First-principles data

compound & space group & theory & high-frequency relative permittivity & vibrational part of the static dielectric constant & refractive index n & n$_{max}$ − n$_{min}$ & R (below E$_{g}$) & high-frequency polarizability α$_{∞}$ [Å³ per formula unit] \\
\hline
HfBa$_{2}$O$_{2}$S$_{2}$ & I4/mmm & r2SCAN meta-GGA & 4.97 & 69.4 & 2.23 & 0.038 & 0.145 & 20.0 \\